Formula, Space group, Method, Result
Cu2BeSiS3Se, Cm, GGA-PBEsol, cell volume 271.6 Å³; number of formula units Z 2; volume per atom 16.98 Å³
Ga6PtCuPd8Ce4, "I-42m, no. 121", GGA-PBEsol, cell volume (40 atoms) 724.0 Å³
CdPb3SSe3, "Cm, no. 8", GGA-PBEsol, conventional cell volume (Z = 2) 418.3 Å³
ordered Hg0.25Zn0.75Se, "P3m1, no. 156", r²SCAN, unit cell volume 194.8 Å³; number of atoms in the cell 8
HgB2C8N8, "P-3m1, no. 164", rev-vdW-DF2, unit cell volume (Z = 1) 314.4 Å³; volume per atom 16.55 Å³
Ti3RuCN, "Amm2, no. 38", GGA-PBEsol, conventional cell volume (Z = 2) 144.0 Å³; volume per atom 12.00 Å³
CeFe3Si2, P6/mmm, r²SCAN, conventional cell volume 88.08 Å³; number of formula units Z 1
Ba3CdSn2, P-3m1, r²SCAN, unit-cell volume 228.2 Å³; number of formula units Z 1
Ag2Pb, Fm-3m, LDA, unit cell volume 270.7 Å³; number of atoms in the cell 12
GaPOSe3, "P1, no. 1", GGA-PBEsol, unit cell volume (Z = 1) 140.5 Å³; volume per atom 23.42 Å³
In4TeSe2S, P3m1, PBE+D3(BJ), unit-cell volume (8 atoms) 238.6 Å³
Mn2SbAs, "Pnma, no. 62", r²SCAN, unit cell volume 313.0 Å³; number of formula units Z 4
Pt2Nb3Ti3, "R32, no. 155", revTPSS, "unit cell volume (hexagonal axes, Z = 3) 392.2 Å³"
Y2ScN3, "P-3m1, no. 164", GGA-PBEsol, unit cell volume 79.52 Å³; number of formula units Z 1; volume per atom 13.25 Å³
SnSi2Ge3, "Imm2, no. 44", SevenNet-0 (machine-learned potential), conventional cell volume (Z = 2) 288.9 Å³
NbTaAuSb3, "I2_12_12_1, no. 24", GGA-PBEsol, unit-cell volume 490.1 Å³; number of formula units Z 4